Simulation summary

Sm(HCO2)3 in R3m by DFT-r2SCAN → electron polaron coupling constant α 3.79, electron polaron stabilization energy 203 meV, electron-polaron mass m_pol 3.1 m_e, Fröhlich polaron coupling constant for holes 7.73, average LO phonon energy 51 meV
Sr2LaGeN in #62 by DFT-r2SCAN → volume 26 Å3/atom
HfSiO4 in I41/amd, Al on Si's site next to F on O's site by DFT-r2SCAN (remark: Al_Si–F_O(-2) has rearranged away from the named sites; the host may rearrange around Al_Si–F_O(-2)) → metastable ε(−/2−) − Ev 5.05 eV
C12H14Cl4CuF2N2 in P21/c by r²SCAN+rVV10 → second-order elastic constant C11 21.6 GPa, second-order elastic constant C12 9.0 GPa, second-order elastic constant C13 12.0 GPa, second-order elastic constant C22 18.3 GPa, second-order elastic constant C23 11.0 GPa, second-order elastic constant C33 24.2 GPa